Computed values

NiZnAs (P4/nmm) | DFT-PBEsol | unit-cell volume: 84.62 Å³ | number of atoms in the cell: 6